Simulation summary

* Co₇IrMnZr₃ (#160): r2SCAN + SOC spin magnetization 0.89 T
* MnTe₂ (#58): r2SCAN meta-GGA rigidity modulus 22.4 GPa, Young modulus 56.3 GPa, Poisson's ratio ν 0.26, ρ 6.02 g cm⁻³, bulk modulus −V(∂P/∂V) 37.7 GPa, universal anisotropy index (5G_V/GR + KV/KR − 6) 0.64; vs experiment: bulk modulus = 36 GPa (marcasite); MnTe2 (Pa-3): density = 6.15 g/cm³ (from lattice constant)